PBEsol predicts that monoclinic CeCoC2 (Cc) has a ΔHf of -0.35 eV/atom. r²SCAN predicts that rhombohedral Mg23Al30 (R-3) has a ΔHf of -0.01 eV/atom. r²SCAN predicts that triclinic Rb24Pb7RuF48 (P-1) has a ΔHf of -2.69 eV/atom. r2SCAN+rVV10 predicts that rhombohedral BiInSe2 (R-3m) has a ΔHf of -0.43 eV/atom. r2SCAN+rVV10 gives monoclinic Mg(ClO4)2·4H2O (C2/m) a ΔHf of -0.87 eV/atom. When Mg(ClO4)2(H2O)4 (phase not stated) is measured, the formation enthalpy is -438.6 kcal/mol. PBEsol predicts that tetragonal WRu2Cu (P4/mmm) has a ΔHf of 0.23 eV/atom. optB88-vdW predicts that orthorhombic InAsO4 (Cmcm) (remark: doubtful: it includes the strain energy of another functional's geometry) has a ΔHf of -1.33 eV/atom. Experiment gives InAsO4 (phase not stated) a formation enthalpy of -1.69 eV/atom (298 K). MACE-MPA-0 (machine-learned potential) predicts that triclinic Sc4In3GaO12 (P-1) has a ΔHf of -2.63 eV/atom. r²SCAN predicts that orthorhombic RhAsTe (Pca2_1) has a ΔHf of -0.56 eV/atom. r2SCAN+rVV10 predicts that triclinic CsAg2TiCl8 (P-1) has a ΔHf of -1.44 eV/atom. MS-B86bl gives Ti2HfN3 (Immm) a ΔHf of -1.63 eV/atom. r²SCAN predicts that cubic Co2TaIn (Fm-3m) has a ΔHf of -0.14 eV/atom. r²SCAN gives Ba2Ag2CoO2Se2 (I4/mmm) a ΔHf of -1.49 eV/atom. r2SCAN+U+rVV10 gives AgMnBr5 (P1) a ΔHf of -0.56 eV/atom. r²SCAN predicts that orthorhombic La3Si4 (Cmcm) has a ΔHf of -0.68 eV/atom. r²SCAN predicts that tetragonal Y2Cu2O2TeSe (P4mm) has a ΔHf of -2.10 eV/atom.